Calculated properties

crystal & symmetry & system & method & remark & formation energy [eV] \\
\hline
rhombohedral perovskite KNbO$_{3}$ & - & neutral O vacancy, 35-atom supercell, elemental reference states & r2SCAN meta-GGA & - & 5.29 \\
La$_{2}$PtAl$_{3}$ & R-3m & neutral N interstitial defect, 24-atom supercell, elemental reference states & DFT-LDA & doubtful: it includes the strain energy of another functional's geometry & -1.53 \\
Ti$_{2}$MoBi & P4/mmm & neutral Ti-on-Mo antisite defect, 32-atom supercell, elemental reference states & DFT (PBEsol) & - & -0.26 \\
CdAl2S3Se & P1 & neutral S-on-Se antisite, 35-atom cell, from the pure elements & DFT (PBEsol) & - & -0.37 \\
Mn4Si7 & P-4c2 & neutral Mn vacancy, site 4i at 0 0.5 0.31, Mn-rich & r2SCAN meta-GGA & - & 2.47 \\
CdGaAsS & R3m & neutral S vacancy, at the S-rich extreme & r2SCAN meta-GGA & - & 2.81 \\
AgCu$_{2}$Al$_{4}$ & R-3m & neutral Cu vacancy, 28-atom supercell, elemental reference states & MS-B86bl & doubtful: it includes the strain energy of another functional's geometry & 0.90 \\
TiNbC & R3m & neutral Ti vacancy (site 1 of 2), 24-atom supercell, elemental reference states & vdW-DF-C09 & doubtful: it includes the strain energy of another functional's geometry & 4.59 \\
Mg$_{4}$Pt$_{5}$Al & P4/mmm & neutral Pt-on-Mg antisite defect (site 1 of 2), 40-atom supercell, elemental reference states & r2SCAN meta-GGA & - & 1.61 \\
LaRu$_{2}$Si$_{2}$ & I4/mmm & neutral Ru vacancy, at the Ru-rich extreme & r2SCAN meta-GGA & - & 2.70 \\
CrB-type CaSi & - & neutral Ca vacancy, at the Ca-rich extreme & r2SCAN meta-GGA & - & 2.16 \\
Mo4SeTe7 & Cm & neutral Mo vacancy (site 4 of 4), 24-atom cell, from the pure elements & DFT-LDA & doubtful: it includes the strain energy of another functional's geometry & 3.38 \\
Ba$_{2}$Ga$_{3}$Si & Fmmm & neutral Ga-on-Si antisite defect, 24-atom supercell, elemental reference states & HSE06 hybrid DFT & doubtful: it includes the strain energy of another functional's geometry & 0.13 \\
Ba$_{2}$AgGa$_{3}$Al$_{4}$ & P-4m2 & neutral Ga vacancy, 1b position, fractional coordinates (0.5, 0.5, 0), gallium-rich conditions & r2SCAN meta-GGA & ends as Al on Ga's site beside a vacancy of Al & 1.42 \\
tetradymite-type Bi$_{2}$Te$_{2}$Se & - & neutral Te vacancy, at the Te-rich extreme & r2SCAN+rVV10 & - & 1.81 \\
ordered Sc$_{3.5}$Ga$_{1.5}$N & Cmmm & neutral Ga-on-N antisite defect, 24-atom supercell, elemental reference states & HSE06 hybrid DFT & doubtful: it includes the strain energy of another functional's geometry & 6.40 \\
ZnGeN$_{2}$ & I-42d & neutral N vacancy, 32-atom supercell, elemental reference states & MACE-MPA-0 (machine-learned potential) & - & 2.04 \\
CrGeO$_{4}$ & I4$_{1}$md & neutral Ge vacancy, at the Ge-rich extreme & r2SCAN meta-GGA & - & 8.03 \\
Ba$_{3}$InSe$_{4}$Cl & I4/mcm & neutral Li interstitial defect, 36-atom supercell, elemental reference states & DFT (PBEsol) & - & 0.42 \\
In$_{2}$GaAlN$_{4}$ & P-42m & neutral Al-on-Ga antisite defect, 32-atom supercell, elemental reference states & r2SCAN meta-GGA & - & -1.87 \\
Mg2Ir2Ga & P4/mbm & neutral Mg vacancy, 40-atom cell, from the pure elements & DFT (PBEsol) & doubtful & 2.54 \\
V$_{3}$Mo$_{5}$N$_{8}$ & P2/m & neutral vanadium-on-Mo antisite defect (site 1 of 4), 32-atom supercell, elemental reference states & SevenNet-0 (machine-learned potential) & - & -1.39 \\
BaMg$_{4}$Pd & Pmma & neutral Mg-on-Pd antisite defect, 24-atom supercell, elemental reference states & r2SCAN+SOC & doubtful: it includes the strain energy of another functional's geometry & 2.19 \\
Au9AgIn2 & P4/mmm & neutral In interstitial, 24-atom cell, from the pure elements & r2SCAN+SOC & doubtful: it includes the strain energy of another functional's geometry & 3.18 \\
K$_{2}$AuI & I4$_{1}$/amd & neutral I vacancy, at the I-rich extreme & r2SCAN+rVV10 & - & 3.55 \\
Ti$_{2}$NbAl$_{9}$ & I4/mmm & neutral Nb-on-Ti antisite defect, 48-atom supercell, elemental reference states & DFT (PBEsol) & - & -0.08 \\
BaHo$_{2}$PdO$_{5}$ & P4/mbm & neutral O vacancy, 8k site at (0.36, 0.86, 0.26), O-rich conditions & r2SCAN meta-GGA & - & 3.98 \\
W$_{3}$VS$_{4}$Se$_{4}$ & Cm & neutral S-on-Se antisite defect (site 4 of 4), 24-atom supercell, elemental reference states & r2SCAN+D3(BJ) & - & -0.54 \\
Er$_{5}$Tl$_{3}$ & P6$_{3}$/mcm & neutral Tl vacancy, at the Tl-rich extreme & r2SCAN meta-GGA & - & 2.25 \\
CsNiBr$_{3}$ & P6$_{3}$/mmc & neutral Ni vacancy, 30-atom supercell, elemental reference states & HSE06 hybrid DFT & doubtful: it includes the strain energy of another functional's geometry & 5.20 \\
CsAgO & I4/mmm & neutral Cu interstitial defect, 36-atom supercell, elemental reference states & DFT (PBEsol) & - & 1.18 \\
CaIrNi & C2/m & neutral Ni vacancy, 36-atom supercell, elemental reference states & optB88-vdW & doubtful: it includes the strain energy of another functional's geometry & 1.61 \\